[PET-MAD-S 1.6 (machine-learned potential)] Zn3Si (space group Pmm2): cell volume V (Z = 1) = 59.41 Å³
[r2SCAN+rVV10] KNaSb₂S₄ (space group No. 5): cell volume V = 421.1 Å³, number of formula units Z = 2, volume per atom = 26.32 Å³
[DFT (r2SCAN)] AuCu₂Al₃ (space group No. 123): cell volume V (Z = 1) = 85.02 Å³
[DFT (LDA)] ScGaAl₂N₄ (space group No. 6): cell volume V = 90.62 Å³, number of formula units Z = 1
[r2SCAN+rVV10] RbLi₁₁TaSb₃S₁₆ (space group No. 2): cell volume V (64 atoms) = 1473 Å³, volume per atom = 23.02 Å³
[PET-OMAD-S (machine-learned potential)] AuPS4 (space group I-4) (remark: doubtful: it relaxed to a cell whose proportions differ from the given one's by over 8%): cell volume V = 258.0 Å³, number of atoms in the cell = 12
[MACE-MPA-0 (machine-learned potential)] K₂NaBi (space group No. 194): cell volume V = 327.1 Å³, number of atoms in the cell = 8
[DFT (r2SCAN)] La₂SnO₂ (space group No. 139): cell volume V (Z = 2) = 239.4 Å³
[AM05] SrPtGe₃ (space group No. 42): cell volume V = 406.2 Å³, number of atoms in the cell = 20
[SevenNet-l3i5 (machine-learned potential)] Ru₂RhCo (space group No. 10): cell volume V (Z = 1) = 53.17 Å³
[DFT (r2SCAN)] BaScAuS₃ (space group No. 63): cell volume V (24 atoms) = 549.3 Å³
[r2SCAN+U] MnVF₄ (space group No. 3): cell volume V (18 atoms) = 226.8 Å³
[DFT (PBEsol)] Ba₂ZrNbO₆ (space group No. 123): cell volume V = 141.6 Å³, number of atoms in the cell = 10
[hybrid DFT (HSE06)] WNb (space group P42/mmc): cell volume V (Z = 4) = 135.8 Å³, volume per atom = 16.97 Å³
[GFN1-xTB (tight binding)] Ge₉SnSi₂ (space group No. 8): cell volume V = 586.5 Å³, number of formula units Z = 2
[DFT (r2SCAN)] LuGaNb₂O₈ (space group No. 8): cell volume V = 327.5 Å³, number of formula units Z = 2